NiCO3 in Pna21 | r2SCAN+U | formation energy relative to the convex hull: 125 meV/atom | mass density: 3.94 g/cm3 [measured: NiCO3 (rhombohedral, R-3c): density = 4.389 g/cm³]
C13H16N2O3Pd in P-1 | r2SCAN+rVV10 | formation energy relative to the convex hull: 173 meV/atom | cohesive energy Ec: 4.80 eV per atom | mass density: 1.87 g/cm3
silver gallium selenide (AgGaSe2) in P-4m2 | r2SCAN+rVV10 | formation energy relative to the convex hull: 35 meV/atom | cohesive energy Ec: 3.38 eV per atom | mass density: 5.70 g/cm3 [measured: AgGaSe2 (I-42d): cohesive energy = 3.651 eV per atom (mass spectrometry); AgGaSe2 (chalcopyrite, I-42d): density = 5.7 g/cm³ (298 K)]
YCmZr2O7 in Imma | r2SCAN | formation energy relative to the convex hull: 29 meV/atom | cohesive energy Ec: 7.28 eV per atom | mass density: 7.06 g/cm3 | net magnetisation: 0.00 μB per formula unit | formation energy with SOC: -3.711 eV per atom